[PBEsol] WNbGe₂ in #187: density of states within about 0.2 eV of the Fermi level = 0.542 states/eV per atom, mean Fermi velocity = 4.230 10⁵ m/s, shear modulus (Hill average) = 54.44 GPa, Young's modulus (Hill average) = 148.9 GPa, elastic constant C11 = 196.7 GPa, elastic constant C12 = 159.4 GPa